Simulation summary

Calculations on trigonal HfTe2 (#164) with PBE+D3(BJ) yield a cell volume V of 85.72 Å³ and a number of atoms in the cell of 3.

Calculations on rhombohedral FrRb2Ag3As2 (#166) with LAK yield a volume of the unit cell (hexagonal axes) of 790.2 Å³ and a number of atoms in the cell of 24.

With DFT (r2SCAN), we obtain for tetragonal Tm5Pd2Pb (#140) a cell volume (32 atoms) of 790.4 Å³ and a volume per atom of 24.70 Å³.

Calculations on tetragonal La2Rh3PtSn4 (#115) with DFT (r2SCAN) yield a volume of the conventional unit cell (Z = 1) of 220.9 Å³ and a volume per atom of 22.09 Å³.

Calculations on L10 CrPt with DFT (PBE) yield a volume of the unit cell of 28.44 Å³, a number of formula units Z of 1 and a volume per atom of 14.22 Å³.

Calculations on orthorhombic WMo (#40) with PET-OMat-S (machine-learned potential) yield a unit cell volume of 259.6 Å³, a number of formula units Z of 8 and a volume per atom of 16.23 Å³.

With DFT (PBEsol), we obtain for tetragonal VO2 (#87) a volume of the unit cell of 281.3 Å³ and a number of atoms in the cell of 24.

Calculations on monoclinic IrPt2PdSi4 (#6) with SevenNet-0 (machine-learned potential) yield a volume of the conventional unit cell of 121.2 Å³ and a number of atoms in the cell of 8.

With DFT (r2SCAN), we obtain for BiGaO3 (R-3) a cell volume V (hexagonal axes, 30 atoms) of 464.6 Å³.

With SevenNet-l3i5 (machine-learned potential), we obtain for Y2LuAlO6 (R-3) a cell volume (hexagonal axes, 30 atoms) of 370.4 Å³.

Calculations on tetragonal Mg2HfZrIr4 (#123) with r²SCANh yield a cell volume of 128.0 Å³ and a number of formula units Z of 1.

Calculations on rhombohedral Cd3Zn4Te7 (#160) with DFT (PBEsol) yield a unit cell volume (hexagonal axes, 42 atoms) of 1282 Å³ and a volume per atom of 30.52 Å³.